DFT results

Task: estimate the DFT-r2SCAN result for oxygen at an interstitial site (O$_\text{i}$) in hafnium tantalum arsenide Hf$_{13}$TaAs$_{14}$ [P6$_3$].
Answer: O–host binding energy for a single guest atom 2.23 eV, relaxation volume of one O interstitial 11.1 Å3 and net spin moment change of the simulation cell after inserting one oxygen atom 0.00 μB

Task: estimate the DFT-r2SCAN result for oxygen at an interstitial site (O$_\text{i}$) in titanium germanide Ti$_5$Ge$_4$ [P6$_3$/mcm].
Answer: O–host binding energy for a single guest atom 2.00 eV, relaxation volume of one O interstitial 10.2 Å3 and net spin moment change of the simulation cell after inserting one oxygen atom 0.71 μB

Q: What does r2SCAN+U give for interstitial O in NiAs2O4 [P42/mbc]?
A: The O–host binding energy for a single guest atom is 0.95 eV, the relaxation volume of one O interstitial is 3.8 Å3, the net spin moment change of the simulation cell after inserting one oxygen atom is 0.00 μB and the magnitude of the volume change on inserting one O atom is 3.8 Å3.